Simulation summary

We ran MACE-MPA-0 (machine-learned potential) on TaAu5 in C2/m (remark: doubtful: it relaxed to a cell whose proportions differ from the given one's by over 8%) and found that its unit cell volume is 214.3 Å³ and its number of atoms in the cell is 12.

We ran SCAN+rVV10 on molybdic anhydride (MoO3) in P6/mmm, hexagonal and found that its unit cell volume is 42.11 Å³ and its number of formula units Z is 1.

We ran PBE+U on Gd2Fe5Si8 (gadolinium iron silicide) in P-3m1, trigonal and found that its unit cell volume (15 atoms) is 214.2 Å³ and its volume per atom is 14.28 Å³.

We ran PET-OMat-S (machine-learned potential) on W2CrMn3 in R-3m and found that its unit cell volume (hexagonal axes, 18 atoms) is 226.8 Å³.

We ran r2SCAN meta-GGA on lanthanum hydroxide oxide (LaO(OH)) in P21/m, monoclinic and found that its unit cell volume (8 atoms) is 107.6 Å³.

We ran EAM (force field) on intermetallic ZrNi2 in Fd-3m, cubic and found that its unit cell volume is 321.8 Å³, its number of formula units Z is 8 and its volume per atom is 13.41 Å³.

When CoGaAl2 in C2/m is calculated with r2SCAN meta-GGA, the unit cell volume is 457.3 Å³, the number of atoms in the cell is 32 and the volume per atom is 14.29 Å³.

When SnTe in Pnma is calculated with optB86b-vdW, the unit cell volume is 254.6 Å³ and the number of formula units Z is 4.

We ran MS2 on intermetallic Pd7Al12 in P3m1, trigonal and found that its unit cell volume is 311.2 Å³, its number of atoms in the cell is 19 and its volume per atom is 16.38 Å³.

When GaInS2 (gallium indium sulfide) in R3m, rhombohedral is calculated with r2SCAN meta-GGA, the unit cell volume (hexagonal axes) is 275.3 Å³ and the number of formula units Z is 3.

When calcium carbodiimide (CaCN2) in R-3m, rhombohedral is calculated with r2SCAN meta-GGA, the unit cell volume (hexagonal axes) is 174.4 Å³, the number of formula units Z is 3 and the volume per atom is 14.54 Å³.

We ran r²SCAN+rVV10 on Cu2NiSb (copper nickel antimonide) in Fm-3m, cubic and found that its unit cell volume (Z = 4) is 218.9 Å³.

We ran r2SCAN meta-GGA on intermetallic YZn2Ga2 in I4/mmm, tetragonal and found that its unit cell volume (Z = 2) is 179.3 Å³ and its volume per atom is 17.93 Å³.

When lanthanum scandium gallium garnet (La3Sc2Ga3O12) in Ia-3d, cubic is calculated with HSE06 hybrid DFT, the unit cell volume (160 atoms) is 2122 Å³.

We ran r2SCAN meta-GGA on barium superoxide (Ba(O2)2) in C2/c, monoclinic and found that its unit cell volume is 289.0 Å³, its number of formula units Z is 4 and its volume per atom is 14.45 Å³.

When Ti3NbZn in C2/m is calculated with r2SCAN meta-GGA, the unit cell volume is 336.0 Å³ and the number of formula units Z is 4.

When Al6PAs5 in P-4m2, tetragonal is calculated with DFT (PBEsol), the unit cell volume (Z = 1) is 269.9 Å³ and the volume per atom is 22.49 Å³.

When Sc8GaC4 (scandium gallium carbide) in I4/m, tetragonal is calculated with r2SCAN meta-GGA, the unit cell volume (26 atoms) is 443.0 Å³.

When rutile vanadium(IV) oxide in P42/mnm, tetragonal is calculated with SevenNet-0 (machine-learned potential) (remark: doubtful: it relaxed to a cell whose proportions differ from the given one's by over 8%), the unit cell volume is 61.88 Å³ and the number of atoms in the cell is 6.

We ran SevenNet-0 (machine-learned potential) on intermetallic W6CoNi3Al6 in P-6, hexagonal and found that its unit cell volume is 232.0 Å³ and its number of atoms in the cell is 16.

We ran DFT (PBEsol) on T2-MgAl2C2 and found that its unit cell volume is 56.95 Å³, its number of formula units Z is 1 and its volume per atom is 11.39 Å³.

When GaBAl3N5 in Cm, monoclinic is calculated with MS-B86bl, the unit cell volume is 195.9 Å³, the number of atoms in the cell is 20 and the volume per atom is 9.797 Å³.

When Fe6SiSn2 in P-62m is calculated with WC, the unit cell volume (9 atoms) is 121.8 Å³ and the volume per atom is 13.54 Å³.

We ran r2SCAN meta-GGA on sodium aluminum hexafluoride (Na3AlF6) in Fm-3m, cubic (remark: doubtful) and found that its unit cell volume (Z = 4) is 483.1 Å³.